Computed values

SrMgZn2(NH2)3F5 (P1, #1) / r2SCAN / rigidity modulus: 10 GPa / tensile modulus: 26 GPa
Ga2O3–SiO2–In2O3–ZnO glass (46.6 mol% Ga2O3, 36.6 mol% SiO2, 6.1 mol% In2O3, 10.7 mol% ZnO) / r2SCAN+rVV10 (remark: a learned potential made the glass) / specific mass: 4.50 g/cc
crystalline V3Ru–a-Al2O3 interface, interfacial oxygen 2 nm⁻² / r2SCAN with HSE06 band edges (remark: a learned potential made the glass; doubtful) / EF − Ev at the interface: 4.366 eV
CsScSn2F8 (P-1), 119Sn Mössbauer spectrum / r2SCAN / Sn Mössbauer shift δ (w.r.t. CaSnO3 or SnO2): 3.30 mm/s / Sn quadrupole splitting: 2.11 mm/s / EFG tensor eigenvalue Vzz for Sn: -25.2 ×10²¹ V/m² / EFG asymmetry parameter η at the Sn site: 0.23
CaCuIn2 (Cmcm, #63) / r2SCAN / electron-phonon coupling strength: 0.26 / share of the total EPC constant due to the three lowest-frequency phonon branches: 27 % / superconducting critical temperature Tc: 0.00 K / anisotropic Tc: 0.00 K / Sommerfeld constant γ including the electron-phonon factor (1 + λ): 3.4 mJ/(K² mol of formula units) / spin-summed Fermi-level DOS: 0.29 per eV per atom
BaZnSnS4 (Fdd2, #43), Zn-on-Sn antisite, 16b position, fractional coordinates 0.07, 0.38, 0.29 / r2SCAN+rVV10 with HSE06 band edges (remark: further charges may be stable) / emission FWHM at 300 K for electron capture in charge state -1: 0.47 eV
Cs2RbAcCl6 (C2/m, #12) / r2SCAN+rVV10 / nearest-neighbour bond length d(Ac–Cl): 2.86 Å / nearest-neighbour bond length d(Rb–Cl): 3.17 Å / nearest-neighbour bond length d(Cs–Cl): 3.44 Å
HgBeS2 (Pna21), Be vacancy, in the growth that favours it most / r2SCAN with HSE06 band edges (remark: further charges may be stable) / energy of formation for net charge +4 with the electron chemical potential at the VBM: -0.22 eV / energy of formation for net charge +2 with the electron chemical potential at the VBM: 0.28 eV / energy of formation for net charge 0 with the electron chemical potential at the VBM: 1.65 eV / energy of formation for net charge -2 with the electron chemical potential at the VBM: 3.82 eV
monoclinic ZrO2 (P21/c, #14), Nb atom occupying a Zr lattice site / HSE06 / total magnetisation (charge state +1): 0 μ_B / total magnetisation (charge state 0): 1 μ_B / total magnetisation (charge state -1): 2 μ_B
InPO4·H2O (P-1) / r2SCAN / ω_max: 3439 cm⁻¹ / maximum longitudinal phonon frequency at the Gamma point: 3439 cm⁻¹ / ⟨ωph⟩: 734 cm⁻¹ / θD (from mean phonon frequency): 1407 K / width of the largest phonon bandgap: 1683 cm⁻¹ / zero-point energy correction: 136.4 meV/atom
MgSi4C4 (R-3m, #166) / HSE06 / net magnetization: 0.00 μB/atom
cubic YSb(100) contact to cubic CaO(100), fit 2 / r2SCAN+rVV10 with HSE06 band edges (remark: this method failed a lab check: a barrier's change between two metals on one substrate) / Ec − EF at the interface: 2.34 eV / EF − Ev at the interface: 2.98 eV
Li3MnU2Se6 (C2/m, #12) / r2SCAN / DOS at the Fermi level: 0.20 per eV per atom
AuSn2Se (R-3m, #166) / r2SCAN+rVV10 / 4p orbital population per Se atom (occupied states): 4.4 / normalized first moment of the occupied Se 4p projected density of states about EF: -3.72 eV
pyrite-type NiP2 / Meep, on r2SCAN / contrast for dense lines and spaces on the mask: 93.5 % / best focus (BF) difference between two pitches on the photomask: 10.7 nm
InTe-II / MS2 / formation enthalpy: -0.28 eV/atom [lab value: InTe (I4/mcm): formation enthalpy = -17.2 kcal/mol (298 K)]
ScCuAu2 (Pmmn, #59) / r2SCAN / size of the Cu NMR quadrupolar coupling CQ: 8.47 MHz / highest-frequency Cu NQR line: 4.55 MHz
AlxGa1−xP (x = 0.9375)–AlxGa1−xP (x = 0.75) heterointerface grown on Al0.75Ga0.25P(001) / HSE06+SOC / CBM of Al0.75Ga0.25P relative to Al0.9375Ga0.0625P: 0.104 eV / VBM of Al0.9375Ga0.0625P relative to Al0.75Ga0.25P: -0.101 eV / calculated bandgap of Al0.9375Ga0.0625P: 2.239 eV / calculated bandgap of Al0.75Ga0.25P: 2.242 eV
KLiMnS2 (I-4m2, #119) / r2SCAN shifted to the HSE06 gap / refractive index at 589 nm (E ⊥ c): 2.15 / real part of the refractive index for E ∥ c at 589 nm: 2.01
orthorhombic SrNbO3(0 1 0) surface / BEEF-vdW, on RPBE's structures / CO adsorption energy (BEEF-vdW): -1.30 eV
Fe3Rh3Sn2 (Pmmm) / r2SCAN / average energy of a set of vacancies: 0.70 eV
TlDyS2 (R-3m) / r2SCAN+rVV10 / average vibrational frequency of the thallium atoms: 44 cm⁻¹ / average vibrational frequency of the dysprosium atoms: 107 cm⁻¹ / average vibrational frequency of the sulfur atoms: 217 cm⁻¹
RbCaH2F (P4/mmm) / r2SCAN / conduction-band effective mass parallel to the ab plane: 0.46 m0 / conduction-band effective mass along c: 0.69 m0
Ba4N2HBr (R-3m) / r2SCAN+D3(BJ)-ATM / calculated lowest direct bandgap: 1.377 eV
Mg2HfNb3N6 (C2/m, #12) / r2SCAN / free-carrier plasma energy without interband screening: 3.42 eV / minimum unscreened plasma energy over polarizations: 2.33 eV / energy of the lowest-lying plasmon: 15.75 eV / quasi-static Q_LSPR (−ε1/ε2) at 633 nm: 0.43 / fraction of incident sunlight absorbed by an opaque specimen: 52 %
MoCrSi4 (C2/m, #12) / r2SCAN / C11: 516 GPa / C12: 96.4 GPa / C13: 78.4 GPa / C22: 402 GPa / C23: 118 GPa / C33: 434 GPa
NiCu8(0 0 1) surface (I4/mmm, #139), 7.1 Å thin film / PBEsol / calculated band-gap energy: 0.00 eV
Fe2Co5Ge (Pbam, #55) / r2SCAN / magnetic moment on the iron atom: 3.01 μ_B / magnetic moment on the germanium atom: -0.04 μ_B
NiAg2Cu4 (R3m, #160) / PET-OMat-S (machine-learned potential) / lowest zone-centre optic mode frequency (negative when imaginary): 38.19 cm⁻¹
Ag2Ni3As (R-3m, #166) / PBEsol+DMFT / maximum dynamically screened moment of a d shell in the paramagnetic state: 0.155 μ_B / largest instantaneous d-shell magnetic moment: 0.979 μ_B / quasiparticle mass enhancement factor m*/mb: 1.631
AgIn4AlSe8 (P-42m, #111) / DD-r2SCANH / calculated lowest direct bandgap: 1.812 eV
Y2NbRu2 (Fdd2, #43) / r2SCAN with the coupling to phonons / linear specific heat coefficient at the r2SCAN level: 20.83 mJ/(mol K²)